First-principles data

crystal	space group	system	functional	remark	calculated E$_g$ [eV]
rhombohedral NaScSe$_2$	R3m	-	vdW-DF3-opt2	-	1.34
pyrite-type zinc diselenide	Pa-3	-	r2SCAN+rVV10	-	1.12
CsDyS4	P4/nbm	-	r2SCAN+rVV10	4f levels left out	1.35
hexagonal CsZr$_3$InBi$_4$	P6/mmm	-	r2SCAN+rVV10	-	0.00
monoclinic MgZnCd$_5$Te$_7$	Cm	at 3 GPa	HSE12	-	2.31
C8H6BCl2N	P-1	-	HSE06 hybrid DFT	-	3.79
KTbTe4	P4/nbm	-	HSE06 hybrid DFT	4f levels left out	0.66
rhombohedral RuPtCoNi$_2$Al$_3$	R3m	2 + 2 superlattice	HSE06 hybrid DFT	-	0.00
LiMo3O8	C2/m	-	HSE06 hybrid DFT	-	2.26
triclinic C$_{10}$H$_{14}$O$_4$Pd	P-1	-	CAM-B3LYP	-	6.91
monoclinic Mn$_3$O$_4$F$_2$	C2/m	-	HSE06 hybrid DFT	-	1.88
monoclinic Ba$_5$IrIn	C2/c	-	r2SCAN meta-GGA	-	0.00
Tl2YInCl6	R3	-	HSE06 hybrid DFT	-	3.52
FeAs (iron arsenide)	-	film with its surfaces parallel to the (001) planes, about 9 Å thick, with P for the outermost As	HSE06 hybrid DFT	-	0.00
tetragonal La$_4$Ni$_2$Zn$_2$BC	I4/mmm	-	HSEsol+SOC	-	0.00
rhombohedral BaZr$_4$(PO$_4$)$_6$	R-3	-	HSE06 hybrid DFT	-	6.43